Computed values

Formula & Symmetry & Method & Remark & Result \\
\hline
KFe(SO4)F & C2/c & r2SCAN+U & - & cell volume V (Z = 16) 1772 Å³ \\
aphthitalite (K3Na(SO4)2) & - & r2SCAN & - & unit cell volume (14 atoms) 202.3 Å³ \\
Cd3Zn3S2Te4 & P3m1, #156 & PBEsol & - & volume of the conventional unit cell (12 atoms) 333.9 Å³ \\
Zr6NiGa2 & P-62m, #189 & GAM & - & unit cell volume (9 atoms) 182.2 Å³; volume per atom 20.25 Å³ \\
Sn2P2Se6 & P21/c & r2SCAN+rVV10 & - & cell volume (Z = 2) 516.8 Å³ \\
scacchite (MnCl2) & - & LAK & - & cell volume (hexagonal axes, 9 atoms) 211.6 Å³; volume per atom 23.51 Å³ \\
Am4O3Br4 & Pmm2, #25 & r2SCAN+rVV10 & - & volume of the conventional unit cell (Z = 1) 245.5 Å³ \\
Ti4C3N & Pm-3m, #221 & PET-MAD-S 1.6 (machine-learned potential) & - & unit cell volume (Z = 1) 80.40 Å³ \\
TcMnSi2 & P2_1, #4 & PBEsol & - & conventional cell volume (8 atoms) 98.72 Å³ \\
Sr2V2O7 & C2/m, #12 & r2SCAN & - & volume of the unit cell 361.7 Å³; number of atoms in the cell 22 \\
MnFeCu2Te4 & P-42m, #111 & r2SCAN & not the ground state; doubtful & volume of the conventional unit cell 202.0 Å³; number of atoms in the cell 8 \\
Ag5CuGaSn & Pmm2, #25 & revPBE & - & cell volume V (Z = 1) 147.1 Å³ \\
La3As2Bi & P-3m1 & SCAN & - & unit cell volume 189.9 Å³; number of formula units Z 1 \\
Hg4PbSe4Te & Imm2, #44 & optPBE-vdW & - & cell volume 687.4 Å³; number of formula units Z 2 \\
Ti3Rh2Cd3 & P4/mmm, #123 & r2SCAN & - & conventional cell volume 138.5 Å³; number of formula units Z 1 \\
SiO2 & P1, #1 & HSE06 & - & volume of the conventional unit cell (Z = 4) 205.6 Å³ \\
PbGe & F-43m, #216 & PET-MAD-S 1.6 (machine-learned potential) & - & volume of the conventional unit cell (8 atoms) 258.2 Å³ \\
CaZrNi4 & F-43m, #216 & r2SCAN & - & volume of the unit cell 340.3 Å³; number of atoms in the cell 24 \\
CrSCl & R3m & r2SCAN+rVV10 & - & cell volume (hexagonal axes, 9 atoms) 178.6 Å³ \\
Ca4LaMg4In & P4/m, #83 & r2SCAN & - & unit cell volume (Z = 1) 307.0 Å³ \\
Ba7Gd3Y3PtTe12 & R3 & r2SCAN & - & unit cell volume (hexagonal axes) 2955 Å³; number of atoms in the cell 78 \\
Zr4Cr2IrRh & P4/mmm, #123 & SevenNet-l3i5 (machine-learned potential) & - & conventional cell volume 143.0 Å³; number of atoms in the cell 8; volume per atom 17.88 Å³ \\
Ni4InSn2Sb & Pmm2, #25 & PET-OMat-S (machine-learned potential) & - & unit cell volume 133.4 Å³; number of formula units Z 1 \\
MgSnTe & F-43m, #216 & PET-MAD-S 1.6 (machine-learned potential) & - & volume of the unit cell 381.5 Å³; number of atoms in the cell 12 \\
GdIr3Be2 & P6/mmm, #191 & r2SCAN & - & unit cell volume (6 atoms) 87.18 Å³ \\
ScAl4Sb5 & I-4, #82 & HSE06 & - & unit cell volume (Z = 2) 613.5 Å³ \\
CuGaF6 & P4_2nm, #102 & r2SCAN & - & unit cell volume (Z = 2) 181.3 Å³; volume per atom 11.33 Å³ \\
K7RbPd4S4Se4 & P1, #1 & PBEsol & - & unit-cell volume 503.8 Å³; number of formula units Z 1 \\
T′-La2CuO4 & - & r2SCAN & - & unit-cell volume 201.2 Å³; number of formula units Z 2 \\
In2Ta3Se6 & P-6m2, #187 & r2SCAN+rVV10 & - & cell volume V (Z = 1) 247.8 Å³ \\
InAlN2 & Cm, #8 & PET-MAD-S 1.6+D3(BJ) (machine-learned potential) & - & unit cell volume 304.8 Å³; number of atoms in the cell 24; volume per atom 12.70 Å³ \\
Cs3Mg2GeBr9 & P-3m1, #164 & r2SCAN+rVV10 & - & unit cell volume 473.4 Å³; number of atoms in the cell 15 \\